{"formula": "Fr₂KYAt₆", "sg": "Fm3̄m, #225", "xc": "r2SCAN+rVV10", "principal component of the electric field gradient at the francium site [×10²¹ V/m²]": 0.00, "principal component of the electric field gradient at the potassium site [×10²¹ V/m²]": 0.00, "principal component of the electric field gradient at the yttrium site [×10²¹ V/m²]": 0.00, "principal component of the electric field gradient at the astatine site [×10²¹ V/m²]": 24.8, "asymmetry parameter η of the At EFG tensor": 0.00}
{"formula": "Sr₂YAsO₆", "sg": "R3̄, #148", "xc": "r2SCAN", "principal component of the electric field gradient at the arsenic site [×10²¹ V/m²]": 0.094, "asymmetry parameter η of the As EFG tensor": 0.00, "modulus of the arsenic nuclear quadrupole coupling e²Qq/h [MHz]": 0.710, "frequency of the uppermost As NQR line [MHz]": 0.355, "principal component of the electric field gradient at the oxygen site [×10²¹ V/m²]": 8.91, "asymmetry parameter η of the O EFG tensor": 0.10}
{"formula": "Pt₃GaO₈", "sg": "R3̄m, #166", "xc": "r2SCAN+rVV10", "principal component of the electric field gradient at the gallium site [×10²¹ V/m²]": 6.79, "asymmetry parameter η of the Ga EFG tensor": 0.00, "modulus of the gallium nuclear quadrupole coupling e²Qq/h [MHz]": 28.1, "frequency of the uppermost Ga NQR line [MHz]": 14.0}
{"formula": "Na₃Nd₂SbSe₆", "sg": "C2/m, #12", "xc": "r2SCAN+rVV10", "principal component of the electric field gradient at the antimony site [×10²¹ V/m²]": -2.68, "asymmetry parameter η of the Sb EFG tensor": 0.14, "modulus of the antimony nuclear quadrupole coupling e²Qq/h [MHz]": 35.2, "frequency of the uppermost Sb NQR line [MHz]": 10.5}
{"formula": "ZrPt₂Cu", "sg": "P4/mmm, #123", "xc": "r2SCAN", "principal component of the electric field gradient at the zirconium site [×10²¹ V/m²]": 3.89, "asymmetry parameter η of the Zr EFG tensor": 0.00, "modulus of the zirconium nuclear quadrupole coupling e²Qq/h [MHz]": 16.6, "frequency of the uppermost Zr NQR line [MHz]": 4.97, "principal component of the electric field gradient at the copper site [×10²¹ V/m²]": 5.67, "asymmetry parameter η of the Cu EFG tensor": 0.00}
{"formula": "Mg(BF4)2", "sg": "C2/m", "xc": "r2SCAN+rVV10", "principal component of the electric field gradient at the magnesium site [×10²¹ V/m²]": 1.59, "asymmetry parameter η of the Mg EFG tensor": 0.50, "modulus of the magnesium nuclear quadrupole coupling e²Qq/h [MHz]": 7.67, "frequency of the uppermost Mg NQR line [MHz]": 2.20, "principal component of the electric field gradient at the boron site [×10²¹ V/m²]": -0.80, "asymmetry parameter η of the B EFG tensor": 0.07}
{"formula": "Li₂TlInS₄", "sg": "I4̄, #82", "xc": "r2SCAN", "principal component of the electric field gradient at the thallium site [×10²¹ V/m²]": -0.92, "asymmetry parameter η of the Tl EFG tensor": 0.00, "principal component of the electric field gradient at the indium site [×10²¹ V/m²]": 0.29, "asymmetry parameter η of the In EFG tensor": 0.00, "modulus of the indium nuclear quadrupole coupling e²Qq/h [MHz]": 5.44, "frequency of the uppermost In NQR line [MHz]": 0.906}
{"formula": "ordered Ba₀.₅Sr₀.₅InSn", "sg": "P6₃/mmc, #194", "xc": "r2SCAN", "principal component of the electric field gradient at the barium site [×10²¹ V/m²]": 4.23, "asymmetry parameter η of the Ba EFG tensor": 0.00, "modulus of the barium nuclear quadrupole coupling e²Qq/h [MHz]": 24.2, "frequency of the uppermost Ba NQR line [MHz]": 12.1, "principal component of the electric field gradient at the strontium site [×10²¹ V/m²]": 1.52, "asymmetry parameter η of the Sr EFG tensor": 0.00}
{"formula": "cadmium hexacyanoruthenate(II) (Cd₂Ru(CN)₆)", "sg": "P3̄1m, #162", "xc": "r2SCAN", "principal component of the electric field gradient at the carbon site [×10²¹ V/m²]": -6.74, "asymmetry parameter η of the C EFG tensor": 0.19, "principal component of the electric field gradient at the nitrogen site [×10²¹ V/m²]": -5.08, "asymmetry parameter η of the N EFG tensor": 0.17, "modulus of the nitrogen nuclear quadrupole coupling e²Qq/h [MHz]": 2.51, "frequency of the uppermost N NQR line [MHz]": 1.99}
{"formula": "FrPaB₂O₆", "sg": "Pmn2₁, #31", "xc": "r2SCAN", "principal component of the electric field gradient at the francium site [×10²¹ V/m²]": -7.08, "asymmetry parameter η of the Fr EFG tensor": 0.90, "principal component of the electric field gradient at the protactinium site [×10²¹ V/m²]": -13.5, "asymmetry parameter η of the Pa EFG tensor": 0.41, "principal component of the electric field gradient at the boron site [×10²¹ V/m²]": 3.05, "asymmetry parameter η of the B EFG tensor": 0.22}
{"formula": "Bi2Se2S", "sg": "R-3m", "xc": "r2SCAN+rVV10", "principal component of the electric field gradient at the sulfur site [×10²¹ V/m²]": 2.31, "asymmetry parameter η of the S EFG tensor": 0.00, "modulus of the sulfur nuclear quadrupole coupling e²Qq/h [MHz]": 3.88, "frequency of the uppermost S NQR line [MHz]": 1.94}
{"formula": "Fe3VSe4", "sg": "P-4", "xc": "r2SCAN", "principal component of the electric field gradient at the vanadium site [×10²¹ V/m²]": -0.088, "asymmetry parameter η of the V EFG tensor": 0.00, "modulus of the vanadium nuclear quadrupole coupling e²Qq/h [MHz]": 0.111, "frequency of the uppermost V NQR line [MHz]": 0.024, "principal component of the electric field gradient at the selenium site [×10²¹ V/m²]": -5.22, "asymmetry parameter η of the Se EFG tensor": 0.22}
{"formula": "Sr2Pd6AsTe", "sg": "Pmmn", "xc": "r2SCAN", "principal component of the electric field gradient at the strontium site [×10²¹ V/m²]": 0.49, "asymmetry parameter η of the Sr EFG tensor": 0.23, "modulus of the strontium nuclear quadrupole coupling e²Qq/h [MHz]": 3.64, "frequency of the uppermost Sr NQR line [MHz]": 0.604, "principal component of the electric field gradient at the arsenic site [×10²¹ V/m²]": -2.99, "asymmetry parameter η of the As EFG tensor": 0.90}
{"formula": "Cu12Zn5Ga2", "sg": "C2/m", "xc": "r2SCAN", "principal component of the electric field gradient at the gallium site [×10²¹ V/m²]": -5.33, "asymmetry parameter η of the Ga EFG tensor": 0.46, "modulus of the gallium nuclear quadrupole coupling e²Qq/h [MHz]": 22.0, "frequency of the uppermost Ga NQR line [MHz]": 11.4}
{"formula": "YV₆Sn₄Ge₂", "sg": "P6/mmm, #191", "xc": "r2SCAN", "principal component of the electric field gradient at the germanium site [×10²¹ V/m²]": -12.6, "asymmetry parameter η of the Ge EFG tensor": 0.00, "modulus of the germanium nuclear quadrupole coupling e²Qq/h [MHz]": 59.6, "frequency of the uppermost Ge NQR line [MHz]": 9.94}
{"formula": "CaZnF₄", "sg": "Cmc2₁, #36", "xc": "r2SCAN", "principal component of the electric field gradient at the calcium site [×10²¹ V/m²]": 4.02, "asymmetry parameter η of the Ca EFG tensor": 0.02, "modulus of the calcium nuclear quadrupole coupling e²Qq/h [MHz]": 3.97, "frequency of the uppermost Ca NQR line [MHz]": 0.851, "principal component of the electric field gradient at the zinc site [×10²¹ V/m²]": 1.97, "asymmetry parameter η of the Zn EFG tensor": 0.23}